DFT results

AlGeSb (P-3m1), on the lattice of GaGeSb / optPBE-vdW / density of electronic states g(E) within roughly 0.2 eV on either side of the Fermi level 0.088 states/eV per atom
Ir9NiRu2 (P4/mmm) / r2SCAN meta-GGA / Ni 3d PDOS per atom integrated over occupied states 8.8 / mean energy of the filled nickel 3d states measured from the Fermi level -2.14 eV / Ru 4d PDOS per atom integrated over occupied states 7.2 / mean energy of the filled ruthenium 4d states measured from the Fermi level -3.52 eV / Ir 5d PDOS per atom integrated over occupied states 7.8 / mean energy of the filled iridium 5d states measured from the Fermi level -3.91 eV
Ag4Y5Zn (P4/mmm) / r2SCAN meta-GGA / average atomic basin volume of yttrium from Bader analysis 17.3 Å^3 / average atomic basin volume of silver from Bader analysis 30.4 Å^3 / average atomic basin volume of zinc from Bader analysis 27.8 Å^3
LiNO3 (R-3c), (10-11) surface, ending in half a plane of LiO2 over NO, from the bulk band edges / HSE06 hybrid DFT / surface electron affinity χ 3.26 eV
C2LiO6Sc (R-3) / HSE06 hybrid DFT / calculated electronic band gap 6.00 eV
rutile (O2Ti), F_O / HSE06 hybrid DFT (remark: further charges may be stable) / transition level ε(+/0) measured from the VBM 3.13 eV / transition level ε(+/0) measured down from the CBM 0.28 eV
Pa2Te9Th (Pbcn) / optB86b-vdW / sliding energy barrier 0.38 meV Å⁻² / sliding barrier ΔE_slide (larger value if there are two inequivalent gaps) 0.38 meV Å⁻²
C2Cu2N2OS (Pm) / rVV10 / min. optical phonon freq. at Γ (imag. as negative) 45.94 cm^-1